C12H10Cu2N4O8 (P2_1/c, no. 14); r²SCAN+rVV10 shifted to the HSE06 gap; E_onset (direct absorption, α = 1/μm): 3.43 eV; calculated optical absorption onset relative to Eg: 0.02 eV; E_onset (direct absorption, α = 10/μm): 3.50 eV; direct contribution to the absorption coefficient at 589 nm: 0.00 per μm; maximum theoretical PV efficiency for a 0.5-micrometer-thick absorber (direct absorption only): 1.5 %
Sr2ScGaO5 (Ima2, no. 46), p-type transport; HSE06 + spin-orbit coupling; peak thermoelectric power factor per relaxation time at room temperature: 14 ×10¹⁰ W/(m K² s); peak thermoelectric power factor per relaxation time at 600 K: 30 ×10¹⁰ W/(m K² s); peak thermoelectric power factor per relaxation time at 900 K: 41 ×10¹⁰ W/(m K² s)
Fm-3m Ag(111) on C2/m HgCdO2(11-1); r²SCAN+rVV10; shortest nearest-neighbor distance across the interface: 2.32 Å; potential step due to the interface dipole: 0.122 eV
La2TiRh3As4 (P-4m2, no. 115); DFT (r2SCAN); real dielectric function ε1(633 nm): 2.6; optical dielectric constant (imaginary part, 633 nm): 18
Ag2TeI4 (I4/m), +1.6% biaxial strain in the (100) plane; hybrid DFT (HSE06); frequency of the lowest Γ-point optical mode (negative values denote imaginary frequencies): 29.85 1/cm
Cu2BeGeTe4 (I-4, no. 82); r²SCAN+rVV10; specific heat capacity at constant volume cV (T = 298 K): 0.258 J g⁻¹ K⁻¹
Hg2STe (P3m1, no. 156); GAM; frequency of the lowest Γ-point optical mode (negative values denote imaginary frequencies): 14.30 1/cm
Y2Cd5O8 (Immm); hybrid DFT (HSE06); calculated bandgap: 1.72 eV